First-principles data

crystal	space group	system	experiment	functional	remark	result
Ta3Nb5	P4/mmm	(100) surface, ending in Ta2Nb2 over TaNb3	-	r2SCAN	-	work function Φ 3.60 eV
Ga4AlPSb4	R3m	Cd incorporated on the Ga sublattice (site 3 of 4), 1 in 12	-	PBEsol	doubtful: it relaxed to a cell whose proportions differ from the given one's by over 8%	average DOS within approximately ±0.4 eV of the Fermi level 0.149 states/eV per atom
BaAg2GeS4	I-42m	-	-	r2SCAN with spin–orbit coupling	-	Seebeck coefficient along a at zero doping and T = 600 K -390 μV/K; Seebeck coefficient along a at zero doping and T = 900 K -281 μV/K; c-axis Seebeck coefficient α_c (undoped, T = 600 K) -431 μV/K; c-axis Seebeck coefficient α_c (undoped, T = 900 K) -303 μV/K
MnCoSe2	P-4m2	-	-	r2SCAN+SOC	-	net spin moment 1.44 μB per atom
SrCuIn2Ge	I4mm	-	-	HSE06	-	lowest zone-centre optic mode frequency (negative when imaginary) 79.77 1/cm
Ba4Pd3Zn	Pmm2	-	-	r2SCAN	-	zz component of the Zn electric-field-gradient tensor in its principal axis system 5.97 ×10²¹ V/m²; EFG asymmetry (Zn) 0.33; Zn quadrupolar coupling magnitude 17.6 MHz; highest ν_NQR(Zn) 5.17 MHz
Co2CuGe2	P3m1	double counting: fixed, bands: pbesol, kelvin: 600	-	PBEsol+DMFT at 600 K with a fixed double counting, paramagnetic	-	band gap of the paramagnetic state from DMFT 0.0 eV; mass enhancement m*/m from DFT+DMFT 1.41; linear specific-heat coefficient γ (DMFT, per f.u.) 15.8 mJ/(mol K²); long-time local moment from DMFT 0.26 Bohr magnetons; DMFT instantaneous local magnetic moment 1.417 Bohr magnetons
LiPuO3	Pnma	-	-	r2SCAN	-	saturation magnetization 0.56 T
Ca4Pd4GeSb	C2/m	-	-	r2SCAN	-	density ρ 5.92 g/cm3; energy relative to the most stable decomposition products 44 meV/atom; energy of cohesion 3.97 eV per atom; total DOS at the Fermi energy 0.32 per eV per atom
Ba7Fe(BO3)6 (100)	P-1	terminated by Ba over 2 O, from the bulk band edges	-	HSE06	-	surface electron affinity (EA) 3.57 eV
Ta2O5 (tantalum pentoxide)	C2	-	Ta2O5 (phase not stated): refractive index 2.27 (at 488 nm), electronic permittivity 4.84 (from refractive index squared)	r2SCAN shifted to the HSE06 gap	-	n_∞ 2.28; high-frequency dielectric constant ε_∞ 5.19; refractive index n (λ = 589 nm) 2.34; double refraction at long wavelengths 0.266; Δn at 589 nm 0.288; Abbe value 28
TcAlGe	I4/mmm	-	-	r2SCAN	-	modulus of rigidity 36 GPa; elastic modulus (E) 100 GPa